DFT results

Rh(001) on MgTiO3(10−14) (ilmenite structure) | r2SCAN+rVV10 | spacing 1.56 Å
Ta(110)/N-terminated ε-TaN-type TaN(112̄1) stack | r2SCAN+rVV10 | spacing 0.96 Å
Pd(001)/LiTaO₃(112̄0) stack | r2SCAN+rVV10 | spacing 1.78 Å
Pd(111)/SrF₂(110) stack | r2SCAN+rVV10 | spacing 2.59 Å
Ni(001)/CaWO₄(001) stack | r2SCAN+rVV10 | spacing 1.64 Å
Y(0001)/V-terminated VB₂(0001) stack | r2SCAN+rVV10 | spacing 2.56 Å
TiN(001)/quartz-type SiO₂(0001) stack | r2SCAN+rVV10 | spacing 2.95 Å
Rh(111)/La₂SiO₅(100) stack | r2SCAN+rVV10 | spacing 2.29 Å